First-principles data

Task: estimate the r2SCAN+rVV10 result for a SnO2(100)/BaSrTi2O6(100) [perovskite (110)] stack.
Answer: separation work 2.00 J/m2, minimum interfacial distance 2.01 Å and interfacial dipole shift 1.57 eV

Q: What does r2SCAN + spin-orbit coupling give for Tl2PbZrS4 [C2/c] (remark: The undoped crystal's own electrons and holes change the coefficient by 10 μV/K or more up to 10¹⁸ per cm³ at 900 K, and the second set's often at heavier doping and lower temperature too. Those values hang on the gap, and on giving electrons and holes the same relaxation time. r2SCAN usually makes a gap too narrow. HSE06 gives these bands a gap of 1.19 eV)?
A: The intrinsic S(600 K) along the σ_max axis is 72 uV/K, the intrinsic S(900 K) along the σ_max axis is 61 uV/K, the 600 K undoped thermopower along the axis of second-highest σ is -131 uV/K, the 900 K undoped thermopower along the axis of second-highest σ is -86 uV/K, the Seebeck coeff. (intrinsic, 3rd most conductive direction, 600 K) is -53 uV/K and the Seebeck coeff. (intrinsic, 3rd most conductive direction, 900 K) is -36 uV/K.